First-principles data

Formula & Space group & System & Functional & Remark & Result \\
\hline
InAsSe₃ & C2/m, no. 12 & selenium antisite on the indium site & DD-RSH-CAM & further charges may be stable & (+1/-1) transition level above the valence band 0.53 eV; (+1/-1) transition level below the conduction band 0.67 eV \\
magnesium metaphosphate & C2/c, no. 15 & substitutional fluorine on the oxygen site, Wyckoff position 8f (0.03, 0.38, 0.4) & r²SCAN with HSE06 band edges & - & (+1/-1) transition level above the valence band 4.94 eV; (+1/-1) transition level below the conduction band 2.80 eV \\
wurtzite-derived magnesium germanium nitride & - & magnesium-site vacancy & r²SCAN with HSE06 band edges & - & (-1/-2) double acceptor level above the valence band 2.07 eV; (-1/-2) double acceptor level below the conduction band 2.07 eV \\
NaVO2F2 & P21 & S on F's site, site 2a at 0.36 0.5 0.24 & HSE06 & - & (+3/+1) transition level above the valence band 2.48 eV; (+3/+1) transition level below the conduction band 1.38 eV \\
rutile hafnia & - & substitutional thulium on the hafnium site & r²SCAN with HSE06 band edges & further charges may be stable; 4f levels left out & (0/-1) acceptor level above the valence band 0.57 eV; (0/-1) acceptor level below the conduction band 5.06 eV \\
KGeO(PO4) & Pna21 & C on O's site, site 4a at 0.11 0.81 0.53 & DD-RSH-CAM & - & (+2/+1) double donor level above the valence band 3.68 eV; (+2/+1) double donor level below the conduction band 4.58 eV; (-1/-2) double acceptor level above the valence band 6.89 eV; (-1/-2) double acceptor level below the conduction band 1.37 eV \\
caesium sulfate & Pnma, no. 62 & substitutional nitrogen on the oxygen site, on the 4c site with fractional coordinates (0.2, 0.25, 0.45) & HSE06 & - & (+1/0) donor level above the valence band 1.29 eV; (+1/0) donor level below the conduction band 5.73 eV; (0/-1) acceptor level above the valence band 3.25 eV; (0/-1) acceptor level below the conduction band 3.77 eV \\
Nb₉O₂₁(PO₄) & I-4, no. 82 & substitutional carbon on the oxygen site, at (x, y, z) = (0.05, 0.12, -0.0), Wyckoff 8g & DD-RSH-CAM & further charges may be stable; By its imaginary polar vibration the perfect crystal would distort at 0 K, and these numbers are for the undistorted form & (+4/+1) transition level above the valence band 3.89 eV; (+4/+1) transition level below the conduction band 0.90 eV; (+1/-2) transition level above the valence band 4.02 eV; (+1/-2) transition level below the conduction band 0.76 eV \\
Sn₅(BF₄)F₉ & P2₁/c, no. 14 & hydrogen interstitial defect & DD-RSH-CAM & - & (+1/-1) transition level above the valence band 3.83 eV; (+1/-1) transition level below the conduction band 2.65 eV \\
BaAlF5 & P21/c & F vacancy, site 4e at 0.43 0.62 0.45 & r²SCAN with HSE06 band edges & - & (+1/0) donor level above the valence band 7.41 eV; (+1/0) donor level below the conduction band 2.26 eV; (0/-1) acceptor level above the valence band 8.24 eV; (0/-1) acceptor level below the conduction band 1.43 eV \\
beta-gallium(III) oxide & - & substitutional sulfur on the oxygen site, Wyckoff 4i, at 0.16 0 0.61 in direct coordinates & r²SCAN with HSE06 band edges & further charges may be stable & (+2/0) transition level above the valence band 1.46 eV; (+2/0) transition level below the conduction band 2.72 eV \\
bismuth tantalate & Pnna, no. 52 & bismuth antisite on the tantalum site & DD-RSH-CAM & - & (+2/+1) double donor level above the valence band 0.83 eV; (+2/+1) double donor level below the conduction band 4.39 eV; (+1/0) donor level above the valence band 1.03 eV; (+1/0) donor level below the conduction band 4.19 eV; (0/-2) transition level above the valence band 2.78 eV; (0/-2) transition level below the conduction band 2.44 eV \\
tungstenite (tungsten disulfide) & P6₃/mmc, no. 194 & chlorine–oxygen complex (Cl_S–O_S) & HSE06 & - & (+1/0) donor level above the valence band 1.06 eV; (+1/0) donor level below the conduction band 0.45 eV \\
YAG (YAG) & - & substitutional tantalum on the yttrium site & r²SCAN with HSE06 band edges & - & (+2/+1) double donor level above the valence band 3.56 eV; (+2/+1) double donor level below the conduction band 2.69 eV; (+1/0) donor level above the valence band 4.99 eV; (+1/0) donor level below the conduction band 1.26 eV; (0/-1) acceptor level above the valence band 6.08 eV; (0/-1) acceptor level below the conduction band 0.17 eV \\
1T-platinum disulfide & P-3m1, no. 164 & substitutional chlorine on the sulfur site & r²SCAN+rVV10 with HSE06 band edges & - & (+1/0) donor level above the valence band 0.77 eV; (+1/0) donor level below the conduction band 0.45 eV \\
rutile titanium dioxide & P4₂/mnm, no. 136 & substitutional scandium on the titanium site & r²SCAN with HSE06 band edges & further charges may be stable & (+1/-1) transition level above the valence band 0.04 eV \\
chalcopyrite-ordered GaSb₀.₅As₀.₅ & - & substitutional carbon on the antimony site & HSE06 & - & (0/-1) acceptor level above the valence band 0.01 eV; (0/-1) acceptor level below the conduction band 1.05 eV \\
In2TiO5 & Pnma & N on O's site, site 4c at 0.44 0.25 0.68 & HSE06 & further charges may be stable & (+3/-1) transition level above the valence band 1.58 eV; (+3/-1) transition level below the conduction band 2.11 eV \\
BiAl₂S₄ & P4/nnc, no. 126 & substitutional chlorine on the sulfur site & DD-RSH-CAM & further charges may be stable & (+1/-1) transition level above the valence band 2.77 eV; (+1/-1) transition level below the conduction band 1.05 eV \\
Y₆WO₁₂ & R-3, no. 148 & substitutional chromium on the tungsten site & r²SCAN with HSE06 band edges & further charges may be stable & (+3/+2) triple donor level above the valence band 0.58 eV; (+3/+2) triple donor level below the conduction band 3.96 eV; (+2/0) transition level above the valence band 1.17 eV; (+2/0) transition level below the conduction band 3.36 eV; (0/-1) acceptor level above the valence band 1.64 eV; (0/-1) acceptor level below the conduction band 2.90 eV \\
ordered Mg₀.₁₂₅Cd₀.₈₇₅O & P3m1, no. 156 & substitutional lithium on the magnesium site & HSE06 & further charges may be stable & (+1/-1) transition level above the valence band 0.35 eV; (+1/-1) transition level below the conduction band 1.11 eV \\
AgMg₂AlTe₄ & I-42m, no. 121 & hydrogen interstitial defect & r²SCAN+rVV10 with HSE06 band edges & - & (+1/-1) transition level above the valence band 1.14 eV; (+1/-1) transition level below the conduction band 1.54 eV \\
Zn₂Si₂As₃P & C2, no. 5 & zinc-site vacancy & r²SCAN with HSE06 band edges & further charges may be stable & (0/-1) acceptor level above the valence band 0.12 eV; (0/-1) acceptor level below the conduction band 1.67 eV; (-1/-2) double acceptor level above the valence band 0.43 eV; (-1/-2) double acceptor level below the conduction band 1.36 eV \\
Y₃O₄Br & Cmcm, no. 63 & native bromine interstitial & r²SCAN with HSE06 band edges & - & (0/-1) acceptor level above the valence band 2.40 eV; (0/-1) acceptor level below the conduction band 3.37 eV \\
Ba₄TiN₄ & P-1, no. 2 & substitutional silicon on the nitrogen site, Wyckoff 2i, at 0.08 0.64 0.14 in direct coordinates & HSE06 & further charges may be stable & (+2/+1) double donor level above the valence band 0.66 eV; (+2/+1) double donor level below the conduction band 1.01 eV; (+1/-1) transition level above the valence band 0.84 eV; (+1/-1) transition level below the conduction band 0.84 eV \\
Bi₆MgO₈(SO₄)₂ & C2, no. 5 & substitutional lead on the bismuth site, on the 4c site with fractional coordinates (0.15, 0.51, 0.65) & HSE06 & - & (+1/-1) transition level above the valence band 0.85 eV; (+1/-1) transition level below the conduction band 3.45 eV \\
tetradymite-type Sb₂Te₂Se & - & substitutional nitrogen on the tellurium site & r²SCAN+rVV10 with HSE06 band edges & - & (0/-1) acceptor level above the valence band 0.00 eV; (0/-1) acceptor level below the conduction band 0.34 eV \\
Ba5Se4S & Immm & S vacancy & DD-RSH-CAM & further charges may be stable & (+2/+1) double donor level above the valence band 2.16 eV; (+2/+1) double donor level below the conduction band 1.32 eV; (+1/0) donor level above the valence band 3.23 eV; (+1/0) donor level below the conduction band 0.26 eV \\
BiSbTe3 & P2/m & Te vacancy, site 2n at 0.28 0.5 0.36 & r²SCAN+rVV10 with HSE06 band edges & further charges may be stable & (+2/0) transition level above the valence band 0.22 eV; (+2/0) transition level below the conduction band 0.41 eV \\
chalcopyrite CdSiAs2 & I-42d & interstitial Si & r²SCAN with HSE06 band edges & - & (+2/+1) double donor level above the valence band 0.35 eV; (+2/+1) double donor level below the conduction band 1.08 eV; (+1/0) donor level above the valence band 0.73 eV; (+1/0) donor level below the conduction band 0.69 eV \\
Sc2W3O12 & Pbcn & Mg on Sc's site & HSE06 & - & (+1/-1) transition level above the valence band 0.91 eV; (+1/-1) transition level below the conduction band 4.83 eV \\
KAsF6 & R-3m & Si on As's site & DD-RSH-CAM & further charges may be stable & (+1/0) donor level above the valence band 4.89 eV; (+1/0) donor level below the conduction band 8.32 eV; (0/-1) acceptor level above the valence band 5.42 eV; (0/-1) acceptor level below the conduction band 7.80 eV \\